* Ta5VPt2 in P-4m2: DFT-r2SCAN unit-cell volume 134.3 Å³, number of atoms in the cell 8
* monoclinic CoBe2Br6 in C2/c, #15: r2SCAN+U+rVV10 unit-cell volume (Z = 4) 944.6 Å³